ScMg5 in Cmmm / r²SCAN / resistivity times mean free path along worst axis: 17.3 ×10⁻¹⁶ Ω m²